We ran LAK on CaTi2O4-type MgCr2O4 and found that its site-resolved spin magnetic moment of Cr is 2.40 μ_B. Experiment gives MgCr2O4 (phase not stated) an ordered moment of 2.63 μB (for Cr, 4.2 K).
When tetragonal Cr5Ge3 (I4/mcm, no. 140) is calculated with RPBE, the site-resolved spin magnetic moment of Cr is 2.15 μ_B.